First-principles data

According to HSE06 hybrid DFT, interstitial O in a-Sn33.33O66.67 (remark: this method failed its lab check; a learned potential made the glass; often metastable) has a SD of the (0/-1) level above EV over sites of 0.31 eV.
According to r2SCAN+rVV10, Pm-3m SrMg(110) on P63mc AlN(10-10) (remark: this method failed a lab check: work of separation) has an ideal work of separation of 1.52 J/m^2.
At the HSE06 hybrid DFT level, GaAl3AsSb3 (space group Amm2) (at 2 GPa) shows a longest Sb bond length in the first coordination shell of 2.646 Å and a ΔV/V of -3.139 %.
According to r2SCAN+rVV10, the 151Eu Mössbauer spectrum of Eu2KCl6 (space group P-31m) has a Eu isomer shift δ (vs. EuF3) of -5.9 mm/s.
According to HSE06 hybrid DFT, a random alloy of InP0.889As0.111 (space group F-43m) has a theoretical band gap of 1.30 eV.
According to r2SCAN+rVV10, GaSr4Sb4 (space group P42/nmc) has a Sr-site Vzz of -1.83 ×10²¹ V/m², a Sr-site field-gradient asymmetry parameter of 0.37, an abs(CQ) for Sr of 13.5 MHz, a highest ν_NQR(Sr) of 2.23 MHz, a Ga-site Vzz of 0.60 ×10²¹ V/m² and a Ga-site field-gradient asymmetry parameter of 0.00.
According to r2SCAN meta-GGA, NbBa2SbO6 (space group R3) has a static relative permittivity of 23.2.
At the r2SCAN meta-GGA level, Zn4ZrSc5 (space group P4/mmm) shows a Sc 3d partial density of states at the Fermi level per eV per Sc atom of 1.11, a Zr 4d partial density of states at the Fermi level per eV per Zr atom of 1.28 and a Zn 3d partial density of states at the Fermi level per eV per Zn atom of 0.019.
At the r2SCAN meta-GGA level, Yb(CH3ON)2(HCO2)3 (space group C2) shows a hole effective density of states (Nv) at 300 K of 2.7e+20 cm^-3, a separation of the two highest valence bands in the VBM spin channel of 0.02 eV and an energy separation between the spin-up and spin-down valence-band maxima of 0.08 eV.
At the HSE06 hybrid DFT level, the N–vacancy complex (N(S)–Va(W)) in tungstenite (WS2) (space group P63/mmc) shows a (0/-1) acceptor level above the valence band of 0.20 eV, a (0/-1) acceptor level below the conduction band of 1.31 eV, a (-1/-2) double acceptor level above the valence band of 0.79 eV and a (-1/-2) double acceptor level below the conduction band of 0.72 eV.
At the r2SCAN+rVV10 level, C8H8HoNO9 (space group P-1) (remark: 4f levels left out) shows an E_above_hull of 112 meV atom⁻¹ and a D_calc of 2.65 g/cc.
At the r2SCAN meta-GGA level, La6IrGa2 (space group Amm2) shows a Fermi-level DOS including spin-orbit effects of 0.76 per eV per atom.